Calculated properties

Zn<sub>2</sub>RbSb<sub>2</sub> in #164
functional: Ziman's formula (on r2SCAN's electron-phonon coupling, with PBEsol's spin-orbit correction)
rise of the phonon-limited resistivity with temperature at 300 K in r2SCAN, with any correction for spin-orbit coupling: 0.343 % per K

Th<sub>2</sub>YH<sub>6</sub> in #164, spin-orbit: if heavy
functional: Ziman's formula (on r2SCAN's electron-phonon coupling, with PBEsol's spin-orbit correction)
rise of the phonon-limited resistivity with temperature at 300 K in r2SCAN, with any correction for spin-orbit coupling: 0.418 % per K

Bi<sub>2</sub>RhLi in #164
functional: Ziman's formula (on r2SCAN's electron-phonon coupling, with PBEsol's spin-orbit correction)
rise of the phonon-limited resistivity with temperature at 300 K in r2SCAN, with any correction for spin-orbit coupling: 0.347 % per K

HfSc<sub>4</sub>N<sub>4</sub> in #87
functional: Ziman's formula (on r2SCAN's electron-phonon coupling, with PBEsol's spin-orbit correction)
rise of the phonon-limited resistivity with temperature at 300 K in r2SCAN, with any correction for spin-orbit coupling: 0.488 % per K